DFT results

Formula	Space group	Case	Functional	Remark	Result	observed
Ti	P6/mmm, #191	at 300 K	r²SCAN	metallic, and in good metals electrons carry most of the heat; the lattice part leaves out scattering by electrons, so may be too high	electronic thermal conductivity from the Wiedemann–Franz law at room temperature 13 W/m-K; lattice thermal conductivity along the a axis 13 W/m-K; lattice thermal conductivity along the b axis 13 W/m-K; lattice thermal conductivity along the c axis 32 W/m-K	Ti (hcp, P63/mmc): thermal conductivity 21.9 W/(m K)
L10 NiPt	P4/mmm	at 300 K	r²SCAN	metallic, and in good metals electrons carry most of the heat; the lattice part leaves out scattering by electrons, so may be too high	electronic contribution to the thermal conductivity (WF law, PBEsol, 300 K) 170 W/m-K; lattice thermal conductivity along the a axis 7.4 W/m-K; lattice thermal conductivity along the b axis 7.4 W/m-K; lattice thermal conductivity along the c axis 5.2 W/m-K	-
CaAg3Al2	Cmmm	-	r²SCAN	metallic, and in good metals electrons carry most of the heat	electronic thermal conductivity from the Wiedemann–Franz law at room temperature 63 W/m-K; B/G 1.93; v_l 4.77 km/s; shear sound velocity 2.64 km/s; Debye sound velocity v_D 2.94 km/s; Debye temperature θ_D 326 K; lower limit of lattice thermal conductivity 0.77 W/m-K	-
Ta2N	P-31m	at 300 K	r²SCAN	metallic, and in good metals electrons carry most of the heat; the lattice part leaves out scattering by electrons, so may be too high	electronic thermal conductivity from the Wiedemann–Franz law at room temperature 25 W/m-K; lattice thermal conductivity along the a axis 41 W/m-K; lattice thermal conductivity along the b axis 41 W/m-K; lattice thermal conductivity along the c axis 29 W/m-K	Ta2N (hexagonal, P63/mmc): thermal conductivity 10.04 W/(m K); Ta2N (phase not stated): thermal conductivity 10 W/(m K) (293 K)
Ba1 Pd1 Sr1 Zn1	R3m, #160	-	r2SCAN+rVV10	metallic, and in good metals electrons carry most of the heat	r²SCAN Wiedemann-Franz electronic thermal conductivity κ_el at room temperature 23 W/m-K; B/G 2.83; v_l 2.74 km/s; shear sound velocity 1.34 km/s; Debye sound velocity v_D 1.51 km/s; Debye temperature θ_D 137 K; lower limit of lattice thermal conductivity 0.28 W/m-K	-
Cu1 Ga4 Rh1 Sc2	Amm2, #38	-	r²SCAN	metallic, and in good metals electrons carry most of the heat	electronic thermal conductivity from the Wiedemann–Franz law at room temperature 25 W/m-K; B/G 1.95; v_l 5.38 km/s; shear sound velocity 2.97 km/s; Debye sound velocity v_D 3.31 km/s; Debye temperature θ_D 389 K; lower limit of lattice thermal conductivity 0.98 W/m-K	-
Ga1 Ir7	Fm-3m, #225	-	r²SCAN	metallic, and in good metals electrons carry most of the heat	electronic thermal conductivity from the Wiedemann–Franz law at room temperature 80 W/m-K; B/G 1.81; v_l 5.35 km/s; shear sound velocity 3.02 km/s; Debye sound velocity v_D 3.36 km/s; Debye temperature θ_D 413 K; lower limit of lattice thermal conductivity 1.1 W/m-K	-
C4 Nb1 Ta3	Cmmm, #65	-	r²SCAN	metallic, and in good metals electrons carry most of the heat	electronic thermal conductivity from the Wiedemann–Franz law at room temperature 32 W/m-K; B/G 1.46; v_l 7.07 km/s; shear sound velocity 4.23 km/s; Debye sound velocity v_D 4.68 km/s; Debye temperature θ_D 624 K; lower limit of lattice thermal conductivity 1.7 W/m-K	-
Al3 Ga2 Ir1 Sc3	P-62m, #189	-	r²SCAN	metallic, and in good metals electrons carry most of the heat	electronic thermal conductivity from the Wiedemann–Franz law at room temperature 27 W/m-K; B/G 1.40; v_l 6.12 km/s; shear sound velocity 3.70 km/s; Debye sound velocity v_D 4.09 km/s; Debye temperature θ_D 469 K; lower limit of lattice thermal conductivity 1.1 W/m-K	-
YNi2Ga	P63/mmc	-	r²SCAN	metallic, and in good metals electrons carry most of the heat	electronic thermal conductivity from the Wiedemann–Franz law at room temperature 49 W/m-K; B/G 2.21; v_l 4.81 km/s; shear sound velocity 2.56 km/s; Debye sound velocity v_D 2.86 km/s; Debye temperature θ_D 336 K; lower limit of lattice thermal conductivity 0.86 W/m-K	-
LaRh2Zn3	P6/mmm	-	r²SCAN	metallic, and in good metals electrons carry most of the heat	electronic thermal conductivity from the Wiedemann–Franz law at room temperature 35 W/m-K; B/G 3.08; v_l 4.44 km/s; shear sound velocity 2.12 km/s; Debye sound velocity v_D 2.38 km/s; Debye temperature θ_D 273 K; lower limit of lattice thermal conductivity 0.72 W/m-K	-
Al1 Ca1 Ir2 Zr1	I-4m2, #119	-	r²SCAN	metallic, and in good metals electrons carry most of the heat	electronic thermal conductivity from the Wiedemann–Franz law at room temperature 22 W/m-K; B/G 3.71; v_l 4.40 km/s; shear sound velocity 1.96 km/s; Debye sound velocity v_D 2.21 km/s; Debye temperature θ_D 241 K; lower limit of lattice thermal conductivity 0.62 W/m-K	-
Ge1 Ni2 Zr1	P63/mmc, #194	-	r²SCAN	metallic, and in good metals electrons carry most of the heat	electronic thermal conductivity from the Wiedemann–Franz law at room temperature 21 W/m-K; B/G 2.06; v_l 5.95 km/s; shear sound velocity 3.23 km/s; Debye sound velocity v_D 3.60 km/s; Debye temperature θ_D 442 K; lower limit of lattice thermal conductivity 1.2 W/m-K	-
Ag4 Al2 La1	I4/mmm, #139	-	r²SCAN	metallic, and in good metals electrons carry most of the heat	electronic thermal conductivity from the Wiedemann–Franz law at room temperature 32 W/m-K; B/G 2.80; v_l 4.24 km/s; shear sound velocity 2.08 km/s; Debye sound velocity v_D 2.34 km/s; Debye temperature θ_D 260 K; lower limit of lattice thermal conductivity 0.65 W/m-K	-
Zr5CN4	R-3m	-	r²SCAN	metallic, and in good metals electrons carry most of the heat	electronic thermal conductivity from the Wiedemann–Franz law at room temperature 42 W/m-K; B/G 1.56; v_l 8.17 km/s; shear sound velocity 4.80 km/s; Debye sound velocity v_D 5.32 km/s; Debye temperature θ_D 686 K; lower limit of lattice thermal conductivity 1.9 W/m-K	-
CaScGe2	Amm2	-	r²SCAN	metallic, and in good metals electrons carry most of the heat	electronic thermal conductivity from the Wiedemann–Franz law at room temperature 15 W/m-K; B/G 1.43; v_l 5.49 km/s; shear sound velocity 3.30 km/s; Debye sound velocity v_D 3.65 km/s; Debye temperature θ_D 390 K; lower limit of lattice thermal conductivity 0.87 W/m-K	-